crystal; space group; method; remark; result
Tl3LaY2Se6; C2/m, No. 12; r²SCAN+rVV10; -; "nearest-neighbour Y–Se distance 2.87 Å; nearest-neighbour La–Se distance 2.98 Å; nearest-neighbour Tl–Se distance 3.25 Å"
CsIO3; R3m, No. 160; r2SCAN meta-GGA; signs depend on the cell's orientation; "linear electrooptic coefficient r33 (ionic term) -1.92 pm/V; linear electrooptic coefficient r51 (ionic term) -0.75 pm/V; linear electrooptic coefficient r13 (ionic term) -0.56 pm/V; linear electrooptic coefficient r22 (ionic term) 0.57 pm/V"